Computed values

Calculations on GaBNAs in P3m1, #156 with rev-vdW-DF2 yield a unit cell volume (4 atoms) of 56.89 Å³.
With r2SCAN+rVV10, we obtain for CdSc2S4 thiospinel a unit cell volume (56 atoms) of 1238 Å³.
Calculations on AlTiGeN in P-6m2, #187 with rev-vdW-DF2 yield a cell volume of 131.6 Å³, a number of formula units Z of 2 and a volume per atom of 16.45 Å³.
Calculations on RbScZnBr4Cl2 in C2, #5 with PBEsol yield a cell volume of 573.3 Å³, a number of atoms in the cell of 18 and a volume per atom of 31.85 Å³.
With vdW-DF3-opt1, we obtain for YOsGe3 in I4mm, #107 a unit cell volume (10 atoms) of 189.9 Å³.
Calculations on GeTiO4 in F-43m, #216 with PBEsol yield a cell volume (Z = 4) of 551.1 Å³.
Calculations on Y2O2Te in I4/mmm with PET-OMat-S (machine-learned potential) yield a unit cell volume of 193.7 Å³ and a number of atoms in the cell of 10.
Calculations on LiNbMoO6 in Pc, #7 with r2SCAN yield a volume of the unit cell (18 atoms) of 213.7 Å³.
With r2SCAN, we obtain for Fe4GeSi in P3m1 a unit cell volume of 70.50 Å³, a number of formula units Z of 1 and a volume per atom of 11.75 Å³.
Calculations on Ta5Hf3C8 in R-3m, #166 with MACE-MPA-0 (machine-learned potential) yield a conventional cell volume (hexagonal axes) of 555.7 Å³, a number of atoms in the cell of 48 and a volume per atom of 11.58 Å³.
With r2SCAN, we obtain for TiCo4Al3 in I4/mmm a unit cell volume (Z = 2) of 187.9 Å³.
Calculations on Ga3AlN3As in Pm, #6 with r2SCAN yield a volume of the unit cell of 108.1 Å³ and a number of atoms in the cell of 8.
With HSEsol, we obtain for CaYCuAl in F-43m a unit cell volume of 365.5 Å³, a number of atoms in the cell of 16 and a volume per atom of 22.84 Å³.
With r2SCAN+rVV10, we obtain for Sc2SiSe5 in Fddd, #70 a cell volume V (128 atoms) of 3124 Å³.
With HISS, we obtain for Rh6Al6Si2Ge in R-3, #148 a unit cell volume (hexagonal axes) of 660.7 Å³ and a number of atoms in the cell of 45.
With MACE-MPA-0+D3(BJ) (machine-learned potential), we obtain for cotunnite-type barium hydride a unit cell volume (Z = 4) of 211.3 Å³.
With vdW-DF3-opt2, we obtain for CsYTe3O8 in R-3, #148 a cell volume (hexagonal axes, 78 atoms) of 1345 Å³.
With r2SCAN, we obtain for TiMnSi in P-62m, #189 a cell volume V (Z = 3) of 128.7 Å³ and a volume per atom of 14.30 Å³.
With PBEsol, we obtain for Ni3Ga in Fm-3m a unit cell volume of 176.1 Å³ and a number of formula units Z of 4.
With r2SCAN+rVV10, we obtain for Sr3Al3TaSi2O14 in P321, #150 a volume of the unit cell of 290.7 Å³ and a number of formula units Z of 1.
Calculations on ScRh2Al in R-3m, #166 with r2SCAN yield a cell volume V (hexagonal axes, 24 atoms) of 355.9 Å³.
With PET-MAD-S 1.6 (machine-learned potential), we obtain for Ge3Si in R3m, #160 a unit cell volume (hexagonal axes) of 265.5 Å³ and a number of formula units Z of 3.
Calculations on Sr2CdAs2 in Cmc2_1, #36 with r2SCAN+rVV10 yield a unit-cell volume of 570.4 Å³ and a number of atoms in the cell of 20.
With PBEsol, we obtain for Ag9Li in Pmmm a volume of the unit cell of 164.6 Å³ and a number of formula units Z of 1.
Calculations on face-centered cubic neodymium with r2SCAN yield a unit cell volume of 142.1 Å³ and a number of atoms in the cell of 4.
Calculations on MgS in F-43m with r2SCAN yield a volume of the conventional unit cell of 180.7 Å³ and a number of formula units Z of 4.
Calculations on SrGeBr in R-3m, #166 with PBEsol (remark: doubtful: it relaxed to a cell whose proportions differ from the given one's by over 8%) yield a unit cell volume (hexagonal axes, 18 atoms) of 597.2 Å³ and a volume per atom of 33.18 Å³.
With r2SCAN, we obtain for MgScZr in P4/nmm, #129 a conventional cell volume (6 atoms) of 140.4 Å³.
Calculations on WCuNi6 in P4/mmm, #123 with EAM (force field) yield a conventional cell volume (8 atoms) of 91.28 Å³ and a volume per atom of 11.41 Å³.
Calculations on NiPdSb6 in C2/m with r2SCAN+rVV10 yield a cell volume V (32 atoms) of 805.4 Å³.
Calculations on CsLiTeCl6 in P312, #149 with SevenNet-l3i5+D3(BJ) (machine-learned potential) yield a conventional cell volume (9 atoms) of 288.2 Å³.
Calculations on Ni2CuIn in Pmmm, #47 with SCAN yield a unit cell volume (Z = 1) of 51.15 Å³ and a volume per atom of 12.79 Å³.